crystal  symmetry  case  theory  remark  surface energy γ [J/m^2]
DyPdSn (101)  Pnma  -  r2SCAN  -  1.08
Sn3GeO8  Immm  (001) surface, 10.0 Å film  LDA  doubtful: it includes the strain energy of another functional's geometry  1.43